First-principles data

cubic TaMoCo₄ in F4̄3m, No. 216
functional: r2SCAN
nearest neighbours (Co–Co): 2.37 Å
nearest neighbours (Ta–Co): 2.78 Å
nearest neighbours (Mo–Co): 2.79 Å

orthorhombic Ba₂MgBi₂ in Ibam, No. 72, conduction electrons
functional: HSE06 + SOC
highest power factor over relaxation time (300 K): 7.4 ×10¹⁰ W/(m K² s)
highest power factor over relaxation time (600 K): 24 ×10¹⁰ W/(m K² s)
highest power factor over relaxation time (900 K): 44 ×10¹⁰ W/(m K² s)